DFT results

compound & symmetry & system & method & remark & result \\
\hline
Al4BPAs4 & Imm2, no. 44 & with the lattice vectors of Ga4BPAs4 & PBEsol & - & CBM effective mass 0.34 m_0 \\
La4N2Te2Se & C2/m & - & HSE06 with spin–orbit coupling & - & intrinsic Seebeck coefficient along the direction of highest electrical conductivity at 600 K -791 μV K⁻¹; intrinsic Seebeck coefficient along the direction of highest electrical conductivity at 900 K -478 μV K⁻¹; undoped Seebeck coefficient along the second-best conducting direction at 600 K 1057 μV K⁻¹; undoped Seebeck coefficient along the second-best conducting direction at 900 K 757 μV K⁻¹; 600 K undoped thermopower along the axis of third-highest σ 539 μV K⁻¹; 900 K undoped thermopower along the axis of third-highest σ 431 μV K⁻¹ \\
Rh3Co2Ru3 & Pmm2, no. 25 & external pressure of 7.5 GPa & PBEsol & - & longest Ru bond length in the first coordination shell 2.646 Å; ΔV/V_0 -2.370 % \\
(010) BaNaBr3 surface & Cmcm, no. 63 & - & r²SCAN & - & surface energy γ 0.26 J/m2 \\
NbGaF6 & R-3, no. 148 & - & r²SCAN & - & atomic volume 17.6 Å^3/atom \\
NiMnCaAs2 & I-4m2, no. 119 & - & r²SCAN & - & m(Mn) 3.53 Bohr magnetons; m(Ni) -0.03 Bohr magnetons; m(As) -0.08 Bohr magnetons \\
ordered SnSe0.5S1.5 & Pmc21, no. 26 & - & PBEsol & - & formation energy per atom -0.25 eV/atom \\
Rh2Sc2O7 & Fd-3m, no. 227 & - & r²SCAN & - & ε_2 at 0.5 eV excluding the intraband (Drude) term 17; ε_2 at 0.75 eV excluding the intraband (Drude) term 6.3; ε_2 at 1 eV excluding the intraband (Drude) term 2.8; ε_2 at 1.25 eV excluding the intraband (Drude) term 1.9; ε_2 at 1.5 eV excluding the intraband (Drude) term 0.42; ε_2 at 2 eV excluding the intraband (Drude) term 0.45 \\
Ta5Ge3 & I4/mcm, no. 140 & - & r²SCAN & - & Δa/a_0 in percent at a ΔV/V_0 of 1% 0.29; Δc/c_0 in percent at a ΔV/V_0 of 1% 0.41 \\
TiFe3Bi3SrO12 & R3, no. 146 & - & r²SCAN & - & Néel temperature 361 K; molecular-field ordering temperature 668 K; T_CW -655 K; energy width of the spin-wave spectrum 103 meV; maximum spin wave speed c_max 9.0 km s⁻¹; spin-wave velocity along the slowest direction 4.8 km s⁻¹ \\
rhombohedral NaYS2(0001)/tetragonal TbPO4(100) heterojunction & - & - & r2SCAN+rVV10 with HSE06 band edges & 4f levels left out & VBM of the film relative to the substrate 4.20 eV; CBM of the film relative to the substrate -0.524 eV \\
FrAgF5 & C2/m & +2% biaxial strain in the (010) plane, other dimensions held & PET-MAD-S 1.6 (machine-learned potential) & without LO-TO splitting & highest optical phonon frequency at Γ 604 1/cm \\